When Rb2 S3 Si1 (space group C2/m) is calculated with HSE06 hybrid DFT, the cell volume V is 738.2 Å³ and the number of formula units Z is 4.
When Ag2 Sr1 Te2 (space group C2/c) is calculated with GGA-PBEsol, the cell volume V (Z = 4) is 599.2 Å³ and the volume per atom is 29.96 Å³.
We ran PBE+U on Cd1 Cr1 O6 Sr3 (space group R-3c) and found that its cell volume V (hexagonal axes, Z = 6) is 944.5 Å³.
We ran HSE06 hybrid DFT on Fe2 O4 Pb1 (space group Ama2) and found that its cell volume V (Z = 4) is 440.7 Å³.
We ran PET-OMat-S (machine-learned potential) on Al1 As2 Ga2 P1 (space group P3m1) and found that its cell volume V is 136.3 Å³ and its number of formula units Z is 1.
We ran PET-MAD-S 1.6+D3(BJ) (machine-learned potential) on Hf1 S2 Se2 Sn1 (space group P-3m1) and found that its cell volume V (Z = 1) is 144.4 Å³.
When Al3 Cu2 Ni1 Ti1 Y2 (space group Amm2) is calculated with GGA-PBEsol, the cell volume V is 305.4 Å³, the number of formula units Z is 2 and the volume per atom is 16.97 Å³.
We ran r2SCAN meta-GGA on In4 Pd3 Pt1 (space group Im-3m) and found that its cell volume V (Z = 2) is 280.0 Å³.
We ran r2SCAN meta-GGA on Y3Sc3Zn2N2 (space group R-3m) and found that its cell volume V (hexagonal axes, 60 atoms) is 1154 Å³.
We ran vdW-DF-cx on La1 O6 Pt1 Sb1 (space group P312) and found that its cell volume V (9 atoms) is 127.5 Å³.
When Cd1 Ga2 Ge1 O8 Zn2 (space group Cm) is calculated with GGA-PBE, the cell volume V (28 atoms) is 327.9 Å³.
We ran r2SCAN meta-GGA on Au1 Ca1 Pb1 (space group P-6m2) and found that its cell volume V (9 atoms) is 227.8 Å³.